Calculated properties

Q: What does r2SCAN+rVV10 give for lithium hexafluorophosphate (No. 148)?
A: The unit cell volume (hexagonal axes) is 1871 Å³ and the number of atoms in the cell is 144.

Task: estimate the r2SCAN+rVV10 result for CsInBr<sub>4</sub> (No. 62).
Answer: volume of the unit cell 944.4 Å³ and number of atoms in the cell 24

Q: What does r2SCAN meta-GGA give for MgBeSiO<sub>4</sub> (No. 62)?
A: The conventional cell volume is 237.4 Å³ and the number of formula units Z is 4.

Q: What does r2SCAN meta-GGA give for MgPdH<sub>6</sub> (No. 225)?
A: The unit-cell volume is 348.2 Å³, the number of formula units Z is 4 and the volume per atom is 10.88 Å³.

Q: What does MACE-MPA-0+D3(BJ) (machine-learned potential) give for CaAgP (No. 189)?
A: The unit cell volume is 173.5 Å³, the number of formula units Z is 3 and the volume per atom is 19.28 Å³.

Task: estimate the r2SCAN meta-GGA result for cubic LaAlO3 (Pm-3m).
Answer: volume of the unit cell (Z = 1) 54.18 Å³ and volume per atom 10.84 Å³

Task: estimate the PBE+D3(BJ) result for AlBNP (No. 187).
Answer: conventional cell volume 56.28 Å³ and number of formula units Z 1

Q: What does r2SCAN+U give for cobalt hydroxyarsenate (No. 9)?
A: The cell volume is 410.0 Å³ and the number of formula units Z is 4.